| Crystal | Space group | Case | Theory | Result | measured |
|---|---|---|---|---|---|
| GaAlN2 | Pmc21 | - | HSE06 | ΔEf -1.03 eV/atom | - |
| CdTi2O5 | Cmcm | - | HSE06 | computed direct gap Eg^dir 4.36 eV | - |
| In2Al3P2As3 | R3m | - | r2SCAN | computed VBM–CBM gap 1.35 eV | - |
| ZrZnInAl | Pmmm | - | r2SCAN | volumetric mass density 6.75 g/cm3; energy relative to competing phases 30 meV per atom; total DOS at the Fermi energy 0.25 per eV per atom | - |
| In2NbS2 | R3m | - | optB88-vdW | ΔEf -0.80 eV/atom | - |
| BrF3 | Cmc21 | - | AFQMC on cohesion (with the RPA's size correction) | cohesive energy from auxiliary-field quantum Monte Carlo 1.81 eV/atom; proportion of the cohesion energy arising from correlation effects 98 % | - |
| HfWN2 | P-6m2 | - | PBE | DOS within ~0.2 eV of EF 0.155 states/eV per atom; mean carrier speed at the Fermi energy 2.616 10⁵ m/s | - |
| CaZnGa | Imm2 | wavelength: 633, thickness: 10 | PBEsol, from the optical spectrum | ωp,intra 3.98 eV | - |
| HfSnN2 | P4/nmm | - | a calculation of effective masses (r2SCAN on HSE06's structure, without spin-orbit coupling) | hole effective mass in the lightest direction 0.15 m₀; maximum eigenvalue of the hole effective-mass tensor 1.25 m₀; splitting between the top two valence bands at the VBM 1.26 eV; smallest vertical gap to the next band up among states near the conduction band edge 1.11 eV; smallest energy separation to the next band among states near the valence band maximum 0.91 eV | - |
| KNaSi8 | P21/c | - | r2SCAN+rVV10 | incompressibility 31 GPa | - |
| Cs2ZnPdF6 | Fm-3m | - | r2SCAN | cell volume per atom 15.9 Å^3/atom | - |
| LaCo4Tl4 | I4/m | - | PBEsol | volumetric mass density 11.48 g/cm3; total DOS at the Fermi energy 1.33 per eV per atom | - |
| SbTe2 | C2/m | - | r2SCAN+rVV10 | E_exfol 29.6 meV/Å² | - |
| NaLiMnS2 | P3m1 | - | r2SCAN | ΔEf -1.33 eV/atom | - |
| AlB2-type TaB2 | - | - | WC | DOS within ~0.2 eV of EF 0.322 states/eV per atom; mean carrier speed at the Fermi energy 8.921 10⁵ m/s | - |
| zinc-blende BeSe | - | - | B3LYP | computed VBM–CBM gap 4.14 eV | band gap 4.2 eV |